Simulation summary

[HISS] Mo5Al in C2/m: volume of the unit cell (12 atoms) = 182.3 Å³, volume per atom = 15.19 Å³
[GGA-PBEsol] ScSbSe in I4/mmm: volume of the unit cell = 268.7 Å³, number of formula units Z = 4
[HSEsol] cesium calcium telluride Cs2CaTe2 in Ibam: volume of the unit cell (20 atoms) = 972.0 Å³
[HSE06] LaSeCl in Pnma: volume of the unit cell (12 atoms) = 301.7 Å³